First-principles data

Compound; Symmetry; Case; Theory; Remark; Result; experiment
SnF4; I4/mmm; -; revPBE; it relaxed far from the starting structure; enthalpy of formation -2.27 eV/atom; formation enthalpy -1188 kJ/mol (298.15 K)
ordered SrZr0.5Ti0.5N2; P4mm; lattice parameters set to Ba2ZrTiN4 values; GGA-PBEsol; -; lowest optical phonon frequency at Γ (imaginary shown as negative) 70.76 cm⁻¹; -
CaGa2S4 (calcium thiogallate); Fddd; Ca-site vacancy (VCa), 8b site (0.12, 0.12, 0.62); HSE; -; "(2+/0) defect level above the top of the valence band 0.68 eV; (2+/0) defect level below the bottom of the conduction band 3.27 eV; (0/2-) defect level above the top of the valence band 1.11 eV; (0/2-) defect level below the bottom of the conduction band 2.84 eV"; -
Rb2CrSe2; Ibam; -; r²SCAN+rVV10; -; total magnetic moment per atom 0.00 Bohr magnetons per atom; -
ordered W0.5Mo0.5O3; -; two-dimensional structure, under an in-plane biaxial strain of +2%; GGA-PBEsol; doubtful: the cell isn't fully relaxed; valence band maximum below the vacuum level 8.91 eV; -
sylvanite AgAuTe4; -; free holes; HSE06+SOC; -; "Seebeck coefficient S at room temperature and doping concentration 1e+18 cm⁻³ 66 μV/K; Seebeck coefficient S at room temperature and doping concentration 1e+19 cm⁻³ 196 μV/K; Seebeck coefficient S at room temperature and doping concentration 1e+20 cm⁻³ 88 μV/K; Seebeck coefficient S at room temperature and doping concentration 1e+21 cm⁻³ 34 μV/K"; -
Cu2SiSe0.312S2.688; Cc; random substitutional alloy; r²SCAN; -; enthalpy of formation -0.53 eV/atom; -
CaMg2Bi2; P-3m1; free holes; r²SCAN+SOC; The undoped crystal's own electrons and holes change the coefficient by 10 μV/K or more up to 10¹⁸ per cm³ at 600 K and up to 10¹⁹ at 900 K, and the second set's often at heavier doping and lower temperature too. Those values hang on the gap, and on giving electrons and holes the same relaxation time. r2SCAN usually makes a gap too narrow. HSE06 gives these bands a gap of 0.51 eV; "maximum power factor per unit relaxation time (PF/τ) at room temperature 3.2 ×10¹⁰ W/(m K² s); maximum power factor per unit relaxation time (PF/τ) at 600 K 9.9 ×10¹⁰ W/(m K² s); maximum power factor per unit relaxation time (PF/τ) at 900 K 18 ×10¹⁰ W/(m K² s)"; -
NaVO2(IO3)2·H2O; P21; -; r²SCAN+rVV10; -; "hole density-of-states effective mass 8.8 m_e; 300 K effective density of valence-band states N_V 6.6e+20 cm^-3; energy separation between the two highest valence bands 0.04 eV"; -
LiZnP(110) with a BaMg2As2(0001) overlayer; -; -; r²SCAN+rVV10 with HSE06 band edges; -; "valence band offset of the film with respect to the substrate -0.313 eV; conduction band offset of the film with respect to the substrate -0.591 eV"; -
BaNdAl3O7; Cmm2; -; r²SCAN; -; bulk modulus B 117 GPa; -
monolayer GaSe on a ZrC(100) electrode; -; -; r²SCAN+rVV10; -; "work per unit area to rigidly separate the interface 0.515 J m⁻²; interlayer distance 3.061 Å; contact work function 3.991 eV; vacuum level shift on adding the 2D layer -0.149 eV"; -
sapphire (alumina); -; Y–vacancy complex (YAl–VO); r²SCAN; a lower state of Y_Al–v_O(+3) may be missing; (3+/2+) defect level above the top of the valence band -0.40 eV; -
ScSb–ZnO(000-1) interface; -; -; r²SCAN with HSE06 band edges; this method failed its lab check; "Schottky barrier to the conduction band -0.04 eV; Schottky barrier to the valence band 2.54 eV"; -
a-SnO2–MgO–Ga2O3 (60 mol% SnO2, 28.9 mol% MgO, 11.1 mol% Ga2O3); -; -; r²SCAN+rVV10; "a learned potential made the glass; this method failed its lab check; its conductivities tend to be low"; 600 K thermal conductivity by the Allen-Feldman (AF) method 1.00 W/(m K); -
ordered MgIn4.5Ga0.5; P4/mmm; neutral interstitial In (In_i), 24 atoms per supercell; r²SCAN; -; max. displacement of host atoms 3.203 Å; -
Bi4V2O11; P-1; interstitial O (O_i), at the defect's most favorable μ limit; r²SCAN with HSE06 band edges; further charges may be stable; defect formation energy at mid-gap 0.88 eV; -
Ba3MgSb2O9; P63/mmc; -; r²SCAN; -; calculated smallest direct band-gap energy E_g,dir 3.80 eV; -
Cd4SSe2Te; I-42m; I substituting for Se, 1 in 8; r²SCAN; -; substitution energy 1.17 eV; -
kesterite Ag2ZnGeS4; I-4; -; HSE; -; "calculated smallest direct band-gap energy E_g,dir 2.17 eV; calculated energy gap including spin-orbit interaction 2.16 eV; density 4.59 g cm⁻³; ΔE vs. competing phases -19 meV atom⁻¹"; "Ag2ZnGeS4 (tetragonal): density 4.6799 g/cm³ (calculated from X-ray cell); Ag2ZnGeS4 (tetragonal, I-42m): band gap 2.5 eV"
Ca2TeSe; R-3m; -; r²SCAN+rVV10; -; bulk modulus B 47 GPa; -
KAgO(101) with a Na2Se(111) overlayer; -; -; r²SCAN+rVV10 with HSE06 band edges; -; "valence band offset of the film with respect to the substrate 0.205 eV; conduction band offset of the film with respect to the substrate 0.193 eV"; -
Ac4AgO7; C2/m; -; r²SCAN; -; calculated energy gap including spin-orbit interaction 0.00 eV; -
Ti5Mn2Ga; I4/mmm; -; r²SCAN; -; "interband part of Im ε(ω) at a photon energy of 0.5 eV 39; interband part of Im ε(ω) at a photon energy of 0.75 eV 39; interband part of Im ε(ω) at a photon energy of 1 eV 30; interband part of Im ε(ω) at a photon energy of 1.25 eV 31; interband part of Im ε(ω) at a photon energy of 1.5 eV 35; interband part of Im ε(ω) at a photon energy of 2 eV 25"; -